We ran r²SCAN0 on MnGa4 [Im-3m, no. 229] (remark: in its own antiferromagnetic order) and found that its total magnetic moment is 0.00 μB per formula unit.

When RuGaCl6 [R-3, no. 148] is calculated with WC (remark: another spin order may be lower), the total magnetic moment is 0.87 μB per formula unit.

When Cd4O3(OH)2 [P-3m1, no. 164] is calculated with r²SCAN+D4, the magnetic moment is 0.00 μB per formula unit.

We ran HSE06 on LaCr2Si2 [I4/mmm, no. 139] (remark: not the ground state; doubtful) and found that its net moment per formula unit is 6.37 μB.

When Cu2V4O9 [C2/c] is calculated with r²SCAN+U, the net magnetic moment per f.u. is 4.00 μB.

When V2SiS4 [Pmna, no. 53] is calculated with r2SCAN, the total magnetic moment is 0.00 μB/formula unit.

When TlFe(SO4)2 [C2/m, no. 12] is calculated with r²SCAN+U, the total spin moment per formula unit is 0.00 μB.

When Gd3AlO6 [Cmc21, no. 36] is calculated with r2SCAN, the magnetic moment per formula unit is 0.00 μB.

We ran PBEsol on Sr2TiMnTe6 [P-3m1, no. 164] (remark: another spin order may be lower) and found that its total spin moment per formula unit is 3.18 μB.

When Sc3TiMnP5 [P3m1, no. 156] is calculated with r²SCAN+rVV10 (remark: the magnetic order is undecided), the net magnetic moment is 3.92 μB/formula unit.

We ran r2SCAN on ScZr2C2N [Immm, no. 71] and found that its total magnetic moment per formula unit is 0.00 μB.

When Zn2MnTeO6 [C2/c] is calculated with r²SCAN+U, the total magnetic moment per formula unit is 0.00 μB.

We ran PBE on HB2O2 [I-42d, no. 122] and found that its net moment per formula unit is 0.00 μB.

We ran r²SCAN+U on K3TlCo2F9 [P-3m1, no. 164] and found that its net magnetic moment is 0.00 μB/formula unit.

When Cu2PdAuO4 [Pnnm, no. 58] is calculated with r2SCAN (remark: the magnetic order is undecided), the magnetic moment per formula unit is 0.00 μB.

When lithium magnesium germanate [I-4m2, no. 119] is calculated with r2SCAN, the net magnetic moment is 0.00 μB/formula unit.

When YTiF6 [Fm-3m, no. 225] is calculated with LDA (VWN) (remark: another spin order may be lower), the magnetic moment is 1.00 μB per formula unit.

When Cr2SnC [R3m, no. 160] is calculated with r²SCAN+rVV10 (remark: another spin order may be lower), the total magnetic moment is 4.75 μB per formula unit.

When HgMn4Te4 [I4/mmm, no. 139] is calculated with r2SCAN, the total magnetic moment is 0.00 μB/formula unit.

We ran r2SCAN on Nb2V3Ge [P63/mmc] and found that its total spin moment is 0.00 μB per formula unit.

When NiAs-type NiTe [P63/mmc] is calculated with PBE, the total magnetic moment is 0.00 μB per formula unit.

We ran r²SCAN+rVV10 on CdPo [F-43m] and found that its net magnetic moment per f.u. is 0.00 μB.

We ran r2SCAN on GdGa2 [P6/mmm, no. 191] and found that its net moment per formula unit is 0.00 μB.

We ran PBE on AlZrBO5 [C2/c, no. 15] and found that its total magnetic moment is 0.00 μB per formula unit.

When LaB6 [Pm-3m] is calculated with r2SCAN, the total spin moment per formula unit is 0.00 μB.

When ZrFeSb [F-43m, no. 216] is calculated with r2SCAN, the total magnetic moment is 1.00 μB per formula unit.

When La2Mg4CoIr [Amm2, no. 38] is calculated with r2SCAN, the magnetic moment is 0.00 μB/formula unit.

We ran r2SCAN on gadolinium disulfide [P21/c, no. 14] and found that its magnetic moment is 0.00 μB/formula unit.

When Co2CuGa4 [R-3m, no. 166] is calculated with r2SCAN, the total magnetic moment is 0.00 μB/formula unit.

When BaRhSi [P213, no. 198] is calculated with optB86b-vdW, the magnetic moment is 0.00 μB/formula unit.

When Mg2Ag3In [P-3m1, no. 164] is calculated with r2SCAN, the total spin moment is 0.00 μB/formula unit.

When MgPtIn [F-43m] is calculated with r2SCAN, the magnetic moment is 0.00 μB per formula unit.